Crystal & Space group & Case & Method & Remark & Result \\
\hline
cuprite (cuprous oxide) & - & O self-interstitial (O$_{i}$), in the growth that favours it most & r2SCAN with HSE06 band edges & further charges may be stable & formation energy with Fermi level at valence band top (charge +2) 2.28 eV; formation energy with Fermi level at valence band top (charge -1) 2.74 eV; formation energy with Fermi level at valence band top (charge -2) 4.97 eV \\
KSc2F7 & Cmmm & F vacancy, site 8q at 0.19 0.14 0.5, in the growth that favours it most & r2SCAN with HSE06 band edges & further charges may be stable & formation energy with Fermi level at valence band top (charge +1) -6.58 eV; formation energy with Fermi level at valence band top (charge 0) 0.65 eV; formation energy with Fermi level at valence band top (charge -1) 8.79 eV \\
Tm$_6$UO$_{12}$ & R-3, #148 & O self-interstitial (O$_{i}$), in the growth that favours it most & r2SCAN with HSE06 band edges & - & formation energy with Fermi level at valence band top (charge +1) 1.33 eV; formation energy with Fermi level at valence band top (charge 0) 2.28 eV; formation energy with Fermi level at valence band top (charge -2) 5.57 eV \\
Ca6HfO8 & Fm-3m & N on O's site, site 24e at 0.22 0 0, in the growth that favours it most & r2SCAN with HSE06 band edges & - & formation energy with Fermi level at valence band top (charge +3) -0.53 eV; formation energy with Fermi level at valence band top (charge +2) 0.20 eV; formation energy with Fermi level at valence band top (charge +1) 0.94 eV; formation energy with Fermi level at valence band top (charge 0) 2.36 eV; formation energy with Fermi level at valence band top (charge -1) 4.75 eV \\
HgCd2Se2S & Cmc21 & Li on Hg's site, in the growth that favours it most & r2SCAN+rVV10 with HSE06 band edges & - & formation energy with Fermi level at valence band top (charge +1) 1.56 eV; formation energy with Fermi level at valence band top (charge 0) 0.87 eV; formation energy with Fermi level at valence band top (charge -1) 0.91 eV \\
barium ditelluride & I4/mcm, #140 & Br substitutional on Te (Br$_{Te}$), in the growth that favours it most & r2SCAN+rVV10 with HSE06 band edges & - & formation energy with Fermi level at valence band top (charge +1) 1.24 eV; formation energy with Fermi level at valence band top (charge 0) 1.25 eV; formation energy with Fermi level at valence band top (charge -1) 1.52 eV \\
FeSi-type RuSi & P213 & C on Si's site, in the growth that favours it most & r2SCAN with HSE06 band edges & - & formation energy with Fermi level at valence band top (charge 0) 2.53 eV \\
RbIn$_5$S$_8$ & C2/m, #12 & N substitutional on S (N$_{S}$), site 4i at 0.08 0 0.63, in the growth that favours it most & r2SCAN with HSE06 band edges & - & formation energy with Fermi level at valence band top (charge +3) 0.26 eV; formation energy with Fermi level at valence band top (charge +2) 0.74 eV; formation energy with Fermi level at valence band top (charge +1) 1.50 eV; formation energy with Fermi level at valence band top (charge -1) 3.94 eV \\